Computed values

Ca4AgBi (space group C2/c)
functional: r²SCAN
net spin moment with SOC: 0.45 μB per formula unit

BaPa4O10 (space group R-3m)
functional: r²SCAN
net spin moment with SOC: 1.18 μB per formula unit

Sc6NiSn2 (space group P-62m)
functional: r²SCAN
net spin moment with SOC: 3.90 μB per formula unit